First-principles data

formula; symmetry; functional; result
calcite-type GaBO3; -; r²SCAN+rVV10; "unit cell volume (hexagonal axes) 255.3 Å³; number of atoms in the cell 30"
tetragonal Ga3Br5; No. 142; r²SCAN+rVV10; "volume of the conventional unit cell 3859 Å³; number of atoms in the cell 128; volume per atom 30.15 Å³"
Ag4AuCuSn6; R-3; r²SCAN; "unit cell volume (hexagonal axes) 803.6 Å³; number of atoms in the cell 36"
orthorhombic PbZr2SnO8; No. 35; PBEsol; "unit-cell volume 311.6 Å³; number of atoms in the cell 24"
tetragonal YZr4Ru5; No. 123; PBEsol; "unit cell volume 173.1 Å³; number of formula units Z 1; volume per atom 17.31 Å³"
monoclinic CeVO4; No. 12; r²SCAN; "unit-cell volume 365.0 Å³; number of formula units Z 4"
tetragonal KCuNiF6; No. 129; r²SCAN+U; "unit cell volume 234.2 Å³; number of atoms in the cell 18"
cubic Ni2MnIn; No. 225; LDA; "unit cell volume 203.2 Å³; number of atoms in the cell 16"
tetragonal YTiSi; No. 129; r²SCAN+rVV10; conventional cell volume (6 atoms) 123.2 Å³
B1 YN; -; PBEsol; "unit cell volume 114.6 Å³; number of atoms in the cell 8"
NaCl-type LaSe; -; PET-OMAD-S (machine-learned potential); volume of the unit cell (Z = 4) 218.2 Å³
orthorhombic Sc2PuS4; No. 63; r²SCAN; "volume of the conventional unit cell 581.3 Å³; number of atoms in the cell 28"
orthorhombic NaLiWO4; No. 24; r²SCAN; unit cell volume (28 atoms) 365.4 Å³
hexagonal Ti4AlC2Cl; No. 194; r²SCAN; unit cell volume (16 atoms) 219.2 Å³
monoclinic Mg8TiSi3O16; No. 6; SevenNet-l3i5 (machine-learned potential); "conventional cell volume 305.5 Å³; number of formula units Z 1"
face-centered cubic Mo; -; PBEsol+SOC; "volume of the conventional unit cell 62.39 Å³; number of atoms in the cell 4; volume per atom 15.60 Å³"
monoclinic LaZnAl; No. 12; r²SCAN+D3(BJ); "cell volume 270.7 Å³; number of formula units Z 4"
GaNi2Al; Fm-3m; PET-OMat-S (machine-learned potential); "volume of the conventional unit cell 194.3 Å³; number of formula units Z 4"
TaVWMo; F-43m; r²SCAN; "cell volume 250.2 Å³; number of formula units Z 4"
K2CoH7; P3m1; PBE; cell volume V (10 atoms) 129.7 Å³
cubic Ti4GaS8; No. 216; PBEsol; volume of the unit cell (52 atoms) 953.2 Å³
tetragonal LaY2Co2B2O3; No. 139; PBEsol; "unit cell volume 245.2 Å³; number of atoms in the cell 20"
monoclinic SiSbTe3; No. 8; rev-vdW-DF2; volume of the conventional unit cell (10 atoms) 290.3 Å³
tetragonal Li2GeSi; No. 82; r²SCAN; "unit cell volume 521.3 Å³; number of formula units Z 8"